| Crystal | Symmetry | Theory | Direct optical absorption onset E_onset at 1 μm⁻¹ [eV] | Calculated E_onset − E_g [eV] | Direct optical absorption onset E_onset at 10 μm⁻¹ [eV] | Absorption coefficient at 589 nm from direct transitions [per μm] | Maximum theoretical PV efficiency for a 0.5-micrometer-thick absorber (direct absorption only) [%] |
|---|---|---|---|---|---|---|---|
| KTl2SbBr6 | R3 | r²SCAN+rVV10 shifted to the HSE06 gap | 3.52 | 0.02 | 3.76 | 0.00 | 1.2 |
| LaBiO3 | C2/c, #15 | r²SCAN shifted to the HSE06 gap | 4.35 | 0.04 | 4.88 | 0.00 | 0.0 |
| Cu(SO2)2(PF6)2 | Fdd2, #43 | r²SCAN shifted to the HSE06 gap | 4.58 | 0.24 | 4.67 | 0.00 | 0.0 |
| C3H10N2O3 | P2_1/c, #14 | r²SCAN+rVV10 shifted to the HSE06 gap | 7.06 | 0.31 | 7.56 | 0.00 | 0.0 |
| Cs5H3Br2 | C2/m, #12 | r²SCAN+rVV10 shifted to the HSE06 gap | 3.89 | 0.05 | 4.55 | 0.00 | 0.1 |
| AlNb(PO4)2(SO4) | Cc | r²SCAN shifted to the HSE06 gap | 4.52 | 0.16 | 4.76 | 0.00 | 0.0 |
| Sr2FeAl3O8 | P2_1, #4 | r²SCAN+U shifted to the HSE06 gap | 5.10 | 0.31 | 5.31 | 0.00 | 0.0 |
| NaBeH3 | P21/c | r²SCAN shifted to the HSE06 gap | 6.04 | 0.15 | 6.15 | 0.00 | 0.0 |
| Ba(N3)Cl | P2_1/m, #11 | r²SCAN shifted to the HSE06 gap | 5.55 | 0.18 | 5.79 | 0.00 | 0.0 |
| Ba3Pb2Cl10 | R-3m | r²SCAN shifted to the HSE06 gap+SOC | 4.34 | 0.37 | 4.51 | 0.00 | 0.0 |
| UO2(NO3)2·6H2O | Cmc2_1, #36 | r²SCAN+rVV10 shifted to the HSE06 gap | 4.83 | 0.01 | 5.11 | 0.00 | 0.0 |
| zinc orthoborate (Zn3(BO3)2) | P-1, #2 | r²SCAN shifted to the HSE06 gap | 5.43 | 0.58 | 6.66 | 0.00 | 0.0 |
| Y3VO5(OH)3 | P21/m | r²SCAN+U shifted to the HSE06 gap | 3.74 | 0.15 | 6.18 | 0.00 | 0.4 |
| Rb2Zn3F8 | C2/m, #12 | r²SCAN shifted to the HSE06 gap | 7.57 | 1.02 | 8.47 | 0.00 | 0.0 |
| Pb2OClF | Cmme, #67 | r²SCAN shifted to the HSE06 gap | 3.70 | 0.14 | 4.68 | 0.00 | 0.5 |
| M-type gadolinium tantalate | - | r²SCAN shifted to the HSE06 gap | 5.98 | 0.25 | 6.17 | 0.00 | 0.0 |